MgO₁₂P₃Ti₂ [R3̄c] by r²SCAN => heat of formation -2.81 eV atom⁻¹